We ran r²SCAN+U on LiYMo3O8 (P3m1) and found that its vibrational entropy (50 K) is 16 J/(mol K), its vibrational entropy (100 K) is 56 J/(mol K), its vibrational entropy (200 K) is 150 J/(mol K), its vibrational entropy (298 K) is 235 J/(mol K), its vibrational entropy (600 K) is 429 J/(mol K) and its vibrational entropy (1000 K) is 586 J/(mol K).
When La2Mg4RhIr (Amm2) is calculated with r2SCAN meta-GGA, the energy above hull is 5 meV/atom, the cohesive energy is 3.90 eV/atom, the states at Fermi level is 0.65 per eV per atom, the unenhanced Sommerfeld coefficient is 12.24 mJ/(mol K²), the density is 6.06 g/cm³ and the formation energy with spin-orbit coupling is -0.480 eV/atom.
When SrZr3O4F6 (Fm-3m) is calculated with r2SCAN meta-GGA, the vibrational entropy (50 K) is 15 J/(mol K), the vibrational entropy (100 K) is 63 J/(mol K), the vibrational entropy (200 K) is 181 J/(mol K), the vibrational entropy (298 K) is 281 J/(mol K), the vibrational entropy (600 K) is 497 J/(mol K) and the vibrational entropy (1000 K) is 669 J/(mol K).
When BaIn2Bi (P4/mmm) is calculated with r²SCAN+rVV10, the energy above hull is 140 meV/atom, the cohesive energy is 3.01 eV/atom, the states at Fermi level is 0.48 per eV per atom, the unenhanced Sommerfeld coefficient is 4.56 mJ/(mol K²), the density is 7.53 g/cm³ and the formation energy with spin-orbit coupling is -0.503 eV/atom.
We ran r²SCAN+rVV10 on a-SiAlON (33.5 at.% Si, 4.1 at.% Al, 40.5 at.% O and 21.8 at.% N) (remark: a learned potential made the glass) and found that its vibrational entropy at 300 K is 1.46 k_B per atom and its zero-point energy is 106 meV/atom.
When CaScMg2Pd4 (R-3m) is calculated with r2SCAN meta-GGA, the energy above hull is 40 meV/atom, the cohesive energy is 3.97 eV/atom, the states at Fermi level is 0.43 per eV per atom, the unenhanced Sommerfeld coefficient is 8.08 mJ/(mol K²) and the density is 6.49 g/cm³.
We ran PBEsol+DMFT on Ti4CoRh (P4/mmm) and found that its electronic heat capacity coefficient γ is 12.180 mJ/(mol K²).
We ran r2SCAN meta-GGA on Na2BeGeO4 (P2_1/c) and found that its vibrational entropy (50 K) is 6.4 J/(mol K), its vibrational entropy (100 K) is 32.8 J/(mol K), its vibrational entropy (200 K) is 92.0 J/(mol K), its vibrational entropy (298 K) is 143.2 J/(mol K), its vibrational entropy (600 K) is 258.4 J/(mol K) and its vibrational entropy (1000 K) is 353.6 J/(mol K).